First-principles data

Compound; Symmetry; Method; Remark; Result
Ta4Te5Se3; Cm; rVV10; -; "volume of the unit cell 631.1 Å³; number of atoms in the cell 24"
Hf8Ba16S35; C2, No. 5; r²SCAN+rVV10; -; "unit cell volume (118 atoms) 3200 Å³; volume per atom 27.12 Å³"
Bi2BaN2; I4/mmm, No. 139; PET-MAD-S 1.6 (machine-learned potential); -; "volume of the conventional unit cell 230.6 Å³; number of atoms in the cell 10"
half-Heusler NiHoSb; -; B3LYP; -; unit cell volume (Z = 4) 259.3 Å³
Mg2CaAs2O8; P-3, No. 147; MACE-MPA-0 (machine-learned potential); -; unit cell volume (13 atoms) 198.4 Å³
GaIn2P3; Imm2, No. 44; MACE-MPA-0 (machine-learned potential); -; "unit cell volume 296.8 Å³; number of atoms in the cell 12"
SiGe; Pmma, No. 51; PBEsol; -; "cell volume 85.77 Å³; number of formula units Z 2"
L12 Ni3Ge; Pm-3m, No. 221; PET-OMAD-S (machine-learned potential); -; cell volume (4 atoms) 43.73 Å³
ScSiTe3; P-1, No. 2; r²SCAN+rVV10; -; unit-cell volume (10 atoms) 310.6 Å³
VRu6Ga5; Immm; r2SCAN; -; conventional cell volume (24 atoms) 322.1 Å³
Pb2Ba3O3; P4/nmm, No. 129; r²SCAN+rVV10; -; "cell volume V 1122 Å³; number of formula units Z 6"
Zr7Ca2O16; P1, No. 1; r2SCAN; -; "unit cell volume 306.8 Å³; number of formula units Z 1; volume per atom 12.27 Å³"
MgCdGe2P4; I-4; r²SCAN+rVV10; -; "unit cell volume 352.5 Å³; number of formula units Z 2"
Sn2CuAu; P-3m1, No. 164; PET-OMat-S (machine-learned potential); -; "unit-cell volume 86.48 Å³; number of atoms in the cell 4"
RhZrHf2; P4/mmm, No. 123; HSEsol+SOC; -; "unit cell volume 77.16 Å³; number of formula units Z 1"
Sr2Ca2MgAg; P-1; PET-OMat-S (machine-learned potential); -; unit-cell volume (12 atoms) 458.0 Å³
Ag2La; P6/mmm, No. 191; PBEsol; -; "volume of the unit cell 69.70 Å³; number of atoms in the cell 3"
CdSb (cadmium antimonide); Pbca, No. 61; vdW-DF-C09; -; "cell volume 460.4 Å³; number of atoms in the cell 16; volume per atom 28.78 Å³"
BiIn2PO8; Immm, No. 71; PBEsol; -; "volume of the unit cell 280.3 Å³; number of atoms in the cell 24; volume per atom 11.68 Å³"
LaPtSn3; Cmmm; r2SCAN; -; "volume of the conventional unit cell 520.6 Å³; number of formula units Z 4"
Al4TeSe2S; P3m1, No. 156; PBE+D3(BJ); -; "unit cell volume 200.8 Å³; number of formula units Z 1"
In2Cu3PdZr2; P-4m2, No. 115; r2SCAN; -; conventional cell volume (8 atoms) 133.6 Å³
AuPd2V; P4/mmm, No. 123; vdW-DF3-opt1; -; "volume of the conventional unit cell 59.59 Å³; number of formula units Z 1; volume per atom 14.90 Å³"
TiNiH3; Cmcm; r2SCAN; -; "conventional cell volume (Z = 4) 136.0 Å³; volume per atom 6.800 Å³"
CaTiF6 (calcium hexafluorotitanate); Fm-3m, No. 225; HSE06; -; "volume of the unit cell 562.6 Å³; number of formula units Z 4; volume per atom 17.58 Å³"
Ag4Cd2SnPbTe8; Amm2; r2SCAN; -; "volume of the unit cell (32 atoms) 1099 Å³; volume per atom 34.35 Å³"
K3RuNb2O12B2; Ima2, No. 46; r2SCAN; -; "unit cell volume 1028 Å³; number of formula units Z 4; volume per atom 12.85 Å³"
ZnAu3; Pm-3m, No. 221; PET-OMat-S (machine-learned potential); -; conventional cell volume (4 atoms) 68.72 Å³
MoSe2 (molybdenum diselenide); P2_1/m, No. 11; rev-vdW-DF2; -; cell volume (Z = 2) 127.8 Å³
Rh3Fe3AsP2; Pm, No. 6; PBE; -; "cell volume 117.5 Å³; number of atoms in the cell 9"
GaCu4Fe3; P4/mmm, No. 123; HISS; doubtful: the cell isn't fully relaxed; "volume of the unit cell 105.4 Å³; number of formula units Z 1; volume per atom 13.17 Å³"
LiBiO3 (lithium bismuthate); R3c, No. 161; SevenNet-l3i5 (machine-learned potential); -; "cell volume (hexagonal axes, Z = 6) 367.7 Å³; volume per atom 12.26 Å³"